Computed values

crystal	symmetry	case	functional	remark	result
TlNaS	P4/nmm	-	vdW-DF2	doubtful	hole mass (harmonic mean over directions) 0.921 m_e
ordered BiSbS0.5Te2.5	R3m	+2% uniaxial strain along [11-20], other dimensions held	DFT (LDA)	-	hole mass (harmonic mean over directions) 0.229 m_e
NaAuPbSe2	P2/c	-	DFT (r2SCAN)	-	hole mass (harmonic mean over directions) 0.498 m_e
Cu3RbSe2	P-3m1	-	HLE17	-	hole mass (harmonic mean over directions) 0.918 m_e
K2LiSb	R3m	-	WC	-	hole mass (harmonic mean over directions) 0.334 m_e
C26H18Se2	P-1	at 2 GPa	DFT (LDA)	doubtful	hole mass (harmonic mean over directions) 3.255 m_e
Bi2Ba2O7	C2/m	-	MS2	doubtful	hole mass (harmonic mean over directions) 2.398 m_e
AlYLu2O6	R-3	-	DFT (PBEsol)	-	hole mass (harmonic mean over directions) 1.979 m_e
PoTeCl2	C2/m	-	r2SCAN+D3(BJ)	doubtful	hole mass (harmonic mean over directions) 0.533 m_e
SiGeC3	Cm	-	DFT (r2SCAN)	-	hole mass (harmonic mean over directions) 0.317 m_e; highest zone-centre vibration of the computed cell 950.9 cm⁻¹
ordered Cd0.75Zn0.25Se0.25Te0.75	Pmm2	-	DFT (PBEsol)	-	hole mass (harmonic mean over directions) 0.148 m_e; shear modulus (Hill average) 16.41 GPa; Young's modulus (Hill average) 43.99 GPa; Poisson's ratio (Hill average) 0.340; longitudinal speed of sound in a polycrystal 3.421 km/s
HgGeF6	R-3	-	vdW-DF2	-	hole mass (harmonic mean over directions) 3.106 m_e
ordered ReAl0.5Ga0.5Si	I-4m2	-	DFT (r2SCAN)	doubtful	hole mass (harmonic mean over directions) 0.249 m_e
hexachlorobenzene (C6Cl6)	P21/c	+1% biaxial strain in the (100) plane	HSE06+D3	doubtful	hole mass (harmonic mean over directions) 3.769 m_e
Li7AgO4	P-43m	-	MS-PBEl	-	hole mass (harmonic mean over directions) 1.825 m_e
Zn2Cd3MgS6	P3m1	-	DFT (PBEsol)	-	hole mass (harmonic mean over directions) 0.479 m_e
ordered Mg1.5Zn0.5PbS2Se	P1	+0.75% biaxial strain in the (001) plane	DFT (PBEsol)	-	hole mass (harmonic mean over directions) 1.121 m_e; energy relative to the unstrained cell 0.369 meV/atom; mean in-plane stress, positive in tension 0.337 GPa
ordered Sc0.625Al0.375N	R-3m	-	DFT (PBEsol)	-	hole mass (harmonic mean over directions) 0.449 m_e; shear modulus (Hill average) 157.8 GPa; Young's modulus (Hill average) 384.4 GPa; elastic constant C11 456.6 GPa; elastic constant C12 125.7 GPa
W2CdSrO8	I-4	-	DFT (r2SCAN)	doubtful	hole mass (harmonic mean over directions) 2.368 m_e
NiAs-type barium oxide	P63/mmc	at 4 GPa	DFT (LDA)	doubtful	hole mass (harmonic mean over directions) 1.042 m_e
GaIn5P3Sb3	Pmm2	-	TASK	-	hole mass (harmonic mean over directions) 0.108 m_e; median energy of the optical transitions 4.332 eV
Mg2SnS4	P-3m1	-	DFT (PBEsol)	-	hole mass (harmonic mean over directions) 0.616 m_e; shear modulus (Hill average) 23.94 GPa; Young's modulus (Hill average) 62.36 GPa; elastic constant C11 77.25 GPa; elastic constant C12 37.27 GPa
GaInO3	Cmc21	-1% biaxial strain in the (010) plane	rev-vdW-DF2	doubtful	hole mass (harmonic mean over directions) 1.516 m_e
C6F2N4S2	P21/c	at 6 GPa	rVV10	-	hole mass (harmonic mean over directions) 2.159 m_e
AlGa4YAs6	P3m1	-	r2SCAN+D3(BJ)	-	hole mass (harmonic mean over directions) 0.263 m_e
Al2B3P4Sb	R3m	-	DFT (PBEsol)	-	hole mass (harmonic mean over directions) 0.346 m_e
MgSiAsP	P-4	2 + 2 superlattice	DFT (PBEsol)	-	hole mass (harmonic mean over directions) 0.284 m_e; shear modulus (Hill average) 28.61 GPa; Young's modulus (Hill average) 75.20 GPa; Poisson's ratio (Hill average) 0.314; longitudinal speed of sound in a polycrystal 5.942 km/s; transverse speed of sound in a polycrystal 3.092 km/s
ZrNa2Br6	Fm-3m	-	rev-vdW-DF2	doubtful	hole mass (harmonic mean over directions) 1.097 m_e
HgZnSe2	I-42d	-	MS2	-	hole mass (harmonic mean over directions) 0.126 m_e
ordered Cd2Sn0.5Si0.5O4	P2/m	at 4.5 GPa	optB88-vdW	-	hole mass (harmonic mean over directions) 4.870 m_e
AlCd2AgTe4	I-42m	-	AM05	-	hole mass (harmonic mean over directions) 0.247 m_e
IrSnS	P21/c	-	SOGGA11	doubtful	hole mass (harmonic mean over directions) 0.425 m_e